Cu2ZnO2 [P212121]
functional: r²SCAN
volume of the unit cell: 261.8 Å³
number of formula units Z: 4